DFT results

Crystal & Space group & Theory & Volume [Å³/atom] \\
\hline
tetragonal Pt9IrMn2 & P4/mmm & r2SCAN meta-GGA & 15.0 \\
VCrB4 & P6/mmm & r2SCAN meta-GGA & 7.9 \\